{"compound": "GaTa₅", "space_group": "Cmmm", "method": "r²SCAN", "imaginary part of the interband dielectric function at 0.5 eV": 92, "imaginary part of the interband dielectric function at 0.75 eV": 63, "imaginary part of the interband dielectric function at 1 eV": 43, "imaginary part of the interband dielectric function at 1.25 eV": 31, "imaginary part of the interband dielectric function at 1.5 eV": 24, "imaginary part of the interband dielectric function at 2 eV": 25}